Calculated properties

formula & symmetry & method & result \\
\hline
NiAsO4 & No. 109 & r²SCAN+U & mean on site force constant (Ni) 404 N/m; mean on site force constant (As) 443 N/m; mean on site force constant (O) 261 N/m \\
YMgAg & No. 189 & r2SCAN & mean on site force constant (Y) 65 N/m; mean on site force constant (Mg) 64 N/m; mean on site force constant (Ag) 61 N/m \\
PbO2 (plumbic oxide) & No. 141 & r2SCAN & mean on site force constant (Pb) 298 N/m; mean on site force constant (O) 164 N/m \\
YMg2Cr3S8 & No. 166 & r2SCAN & mean on site force constant (Y) 164 N/m; mean on site force constant (Mg) 103 N/m; mean on site force constant (Cr) 172 N/m; mean on site force constant (S) 137 N/m \\
SrBOF3 & No. 14 & r2SCAN & mean on site force constant (Sr) 98 N/m; mean on site force constant (B) 566 N/m; mean on site force constant (O) 459 N/m; mean on site force constant (F) 155 N/m \\
Sc5Sb4Te & No. 87 & r²SCAN+rVV10 & mean on site force constant (Sc) 94 N/m; mean on site force constant (Sb) 126 N/m; mean on site force constant (Te) 104 N/m \\
SrRuN3 & No. 10 & r2SCAN & mean on site force constant (Sr) 91 N/m; mean on site force constant (Ru) 337 N/m; mean on site force constant (N) 380 N/m \\
Hf4Co7Ge6 & No. 229 & r2SCAN & mean on site force constant (Hf) 168 N/m; mean on site force constant (Co) 167 N/m; mean on site force constant (Ge) 200 N/m \\
anhydrite (CaSO4) & Cmcm & r2SCAN & mean on site force constant (Ca) 116 N/m; mean on site force constant (S) 1266 N/m; mean on site force constant (O) 368 N/m \\
MgSnN2 (magnesium tin nitride) & No. 122 & r2SCAN & mean on site force constant (Mg) 172 N/m; mean on site force constant (Sn) 361 N/m; mean on site force constant (N) 244 N/m \\
ScBe5 & No. 191 & r2SCAN & mean on site force constant (Sc) 164 N/m; mean on site force constant (Be) 135 N/m \\
double perovskite La2ZnPtO6 & - & r2SCAN & mean on site force constant (La) 175 N/m; mean on site force constant (Zn) 142 N/m; mean on site force constant (Pt) 639 N/m; mean on site force constant (O) 170 N/m \\
Ba3SrO4 & No. 65 & r2SCAN & mean on site force constant (Ba) 93 N/m; mean on site force constant (Sr) 88 N/m; mean on site force constant (O) 60 N/m \\
MnFe2Co3 & P4/mmm & r2SCAN & mean on site force constant (Mn) 192 N/m; mean on site force constant (Fe) 201 N/m; mean on site force constant (Co) 197 N/m \\
SrAl2(PO4)2F2 & No. 19 & r2SCAN & mean on site force constant (Sr) 117 N/m; mean on site force constant (Al) 345 N/m; mean on site force constant (P) 1048 N/m; mean on site force constant (O) 376 N/m; mean on site force constant (F) 182 N/m \\
SrGeWO6 & No. 149 & r2SCAN & mean on site force constant (Sr) 93 N/m; mean on site force constant (Ge) 410 N/m; mean on site force constant (W) 636 N/m; mean on site force constant (O) 244 N/m \\